Within DFT (r2SCAN), Y2CoIr4Si3 in P-4m2 is found to have an energy above the hull (EAH) of 26 meV/atom, an E_coh per atom of 6.55 eV atom⁻¹, a DOS at the Fermi level of 0.47 per eV per atom, a band value of the electronic specific heat coefficient of 11.0 mJ/(mol K²), a ρ_calc of 10.95 g/cc and a ΔE_f with SOC of -0.995 eV atom⁻¹.
TbTl3 in Pm-3m was studied in DFT (r2SCAN) (remark: 4f levels left out), where its energy above the hull (EAH) equals 0.0 meV/atom, its DOS at the Fermi level equals 0.47 per eV per atom, its band value of the electronic specific heat coefficient equals 4.40 mJ/(mol K²), its ρ_calc equals 12.14 g/cc and its ΔE_f with SOC equals -0.349 eV atom⁻¹. Experimentally, it has a formation enthalpy of -34.08 kcal/mol (AuCu3 type, 298 K, DTA).
Within r2SCAN+rVV10, CoSc6Te5 in C2/m is found to have an energy above the hull (EAH) of 6 meV/atom, an E_coh per atom of 4.74 eV atom⁻¹, a DOS at the Fermi level of 0.20 per eV per atom, a band value of the electronic specific heat coefficient of 5.6 mJ/(mol K²), a ρ_calc of 5.44 g/cc and a ΔE_f with SOC of -1.171 eV atom⁻¹.
HfTiO4 in R3 was studied in r2SCAN, harmonic, at constant volume, where its harmonic vibrational heat capacity at 298 K calculated with r2SCAN equals 111.0 J/(mol K).
NaLiRu2O6 in C2 was studied in PBEsol+DMFT, where its electronic specific heat coefficient C_el/T equals 11.04 mJ/(mol K²).
strontium carbonate (SrCO3) in P21/m was studied in DFT (r2SCAN), where its vibrational entropy S_vib at T = 50 K equals 8.5 J/(mol K), its vibrational entropy S_vib at T = 100 K equals 31.5 J/(mol K), its vibrational entropy S_vib at T = 200 K equals 72.5 J/(mol K), its vibrational entropy S_vib at T = 298 K equals 102.5 J/(mol K), its vibrational entropy S_vib at T = 600 K equals 167.5 J/(mol K) and its vibrational entropy S_vib at T = 1000 K equals 224.0 J/(mol K). When SrCO3 (orthorhombic, Pnma) is measured, the standard entropy is 97.1 J/(mol K) (298 K).
BaAg2In2 in I4/mmm was studied in DFT (r2SCAN), where its energy above the hull (EAH) equals 36 meV/atom, its E_coh per atom equals 2.87 eV atom⁻¹, its DOS at the Fermi level equals 0.44 per eV per atom, its band value of the electronic specific heat coefficient equals 5.15 mJ/(mol K²) and its ρ_calc equals 7.08 g/cc.
Li12Mg3Hf2Zr7N18 in C2/m was studied in r2SCAN, harmonic, where its upper bound over lower bound of the lowest forbidden phonon frequency range (DFT-r2SCAN, 1 if there is none) equals 1, its phonon zero-point energy computed with the r2SCAN functional equals 75.0 meV/atom and its r²SCAN-calculated S_vib at 298 K equals 638 J/(mol K).
Within DFT (r2SCAN), BaBiMgF7 in P21/c is found to have a heat capacity C_v at 50 K of 57 J/(mol K), a heat capacity C_v at 100 K of 121 J/(mol K), a heat capacity C_v at 200 K of 192 J/(mol K), a heat capacity C_v at 298 K of 219 J/(mol K), a heat capacity C_v at 600 K of 241 J/(mol K) and a heat capacity C_v at 1000 K of 246 J/(mol K).
Within DFT (r2SCAN), AgZn4Al in F-43m is found to have an energy above the hull (EAH) of 82 meV/atom, an E_coh per atom of 2.00 eV atom⁻¹, a DOS at the Fermi level of 0.23 per eV per atom, a band value of the electronic specific heat coefficient of 3.24 mJ/(mol K²) and a ρ_calc of 7.26 g/cc.
PdPt3S4 in Fmmm was studied in PET-OMAD-S (machine-learned potential), where its average linear CTE at room temperature equals 8.131 10⁻⁶/K, its macroscopic Grüneisen parameter at room temperature equals 1.412, its C_p at room temperature equals 176.64 J/(mol K) and its standard entropy at 298.15 K equals 236.72 J/(mol K).
Co4PdSe8 in F-43m was studied in DFT (r2SCAN), where its energy above the hull (EAH) equals 32 meV/atom, its E_coh per atom equals 3.64 eV atom⁻¹, its DOS at the Fermi level equals 0.39 per eV per atom, its band value of the electronic specific heat coefficient equals 12.0 mJ/(mol K²) and its ρ_calc equals 6.52 g/cc.
Rb4CuSb2Cl12 in C2/m was studied in r2SCAN+rVV10, where its energy above the hull (EAH) equals 0.0 meV/atom, its E_coh per atom equals 3.12 eV atom⁻¹, its DOS at the Fermi level equals 0.12 per eV per atom, its band value of the electronic specific heat coefficient equals 5.1 mJ/(mol K²), its ρ_calc equals 3.35 g/cc and its ΔE_f with SOC equals -1.602 eV atom⁻¹.
Within DFT (r2SCAN), Na3SnSi3O9F in C2/m is found to have a heat capacity C_v at 50 K of 46 J/(mol K), a heat capacity C_v at 100 K of 126 J/(mol K), a heat capacity C_v at 200 K of 235 J/(mol K), a heat capacity C_v at 298 K of 296 J/(mol K), a heat capacity C_v at 600 K of 376 J/(mol K) and a heat capacity C_v at 1000 K of 405 J/(mol K).
AgGa6Al5 in C2/m was studied in DFT (r2SCAN), where its energy above the hull (EAH) equals 117 meV/atom, its E_coh per atom equals 3.05 eV atom⁻¹, its DOS at the Fermi level equals 0.32 per eV per atom, its band value of the electronic specific heat coefficient equals 9.0 mJ/(mol K²) and its ρ_calc equals 5.27 g/cc.
AgMgAsO4 in I-4 was studied in DFT (r2SCAN), where its vibrational entropy S_vib at T = 50 K equals 23.8 J/(mol K), its vibrational entropy S_vib at T = 100 K equals 58.8 J/(mol K), its vibrational entropy S_vib at T = 200 K equals 118.3 J/(mol K), its vibrational entropy S_vib at T = 298 K equals 165.9 J/(mol K), its vibrational entropy S_vib at T = 600 K equals 268.8 J/(mol K) and its vibrational entropy S_vib at T = 1000 K equals 352.8 J/(mol K).
Within PBEsol+DMFT, WTi3N4 in Pmm2 is found to have an electronic specific heat coefficient C_el/T of 21.352 mJ/(mol K²).
NiAu8 in I4/mmm was studied in DFT (r2SCAN), where its energy above the hull (EAH) equals 46 meV/atom, its E_coh per atom equals 3.51 eV atom⁻¹, its DOS at the Fermi level equals 0.36 per eV per atom, its band value of the electronic specific heat coefficient equals 7.56 mJ/(mol K²), its ρ_calc equals 17.95 g/cc and its ΔE_f with SOC equals 0.039 eV atom⁻¹.
Mn2AmCmO6 in Pmn21 was studied in r2SCAN+U, where its energy above the hull (EAH) equals 9 meV/atom, its DOS at the Fermi level equals 0.03 per eV per atom, its band value of the electronic specific heat coefficient equals 0.10 ×10⁻⁴ k_B/K per atom, its ρ_calc equals 9.66 g/cc, its net magnetic moment equals 5 μB per formula unit and its ΔE_f with SOC equals -2.808 eV atom⁻¹.
Within r2SCAN+rVV10, a-SiOxNy (N/(N+O) = 0.26) (remark: a learned potential made the glass; the cells have voids) is found to have a phonon entropy S_ph (T = 300 K) of 1.49 k_B per atom and a zero point energy E_ZP of 107 meV/atom.
CuPtF6 in P-1 was studied in DFT (r2SCAN), where its vibrational entropy S_vib at T = 50 K equals 16.8 J/(mol K), its vibrational entropy S_vib at T = 100 K equals 54.4 J/(mol K), its vibrational entropy S_vib at T = 200 K equals 128.8 J/(mol K), its vibrational entropy S_vib at T = 298 K equals 189.6 J/(mol K), its vibrational entropy S_vib at T = 600 K equals 313.6 J/(mol K) and its vibrational entropy S_vib at T = 1000 K equals 412.0 J/(mol K).
Within PBEsol+DMFT, a nanosheet of Ni2PTe2 in P63/mmc (1 layer) is found to have an electronic specific heat coefficient C_el/T of 6.005 mJ/(mol K²).
Within DFT (r2SCAN), EuGa in C2/m is found to have an energy above the hull (EAH) of 0.0 meV/atom, an E_coh per atom of 3.06 eV atom⁻¹, a DOS at the Fermi level of 0.75 per eV per atom, a band value of the electronic specific heat coefficient of 3.54 mJ/(mol K²) and a ρ_calc of 7.13 g/cc.
Within r2SCAN+rVV10, Na2YPaSe4 in P2/m is found to have an energy above the hull (EAH) of 34 meV/atom, an E_coh per atom of 4.76 eV atom⁻¹, a DOS at the Fermi level of 0.25 per eV per atom, a band value of the electronic specific heat coefficient of 4.64 mJ/(mol K²), a ρ_calc of 5.56 g/cc and a ΔE_f with SOC of -1.722 eV atom⁻¹.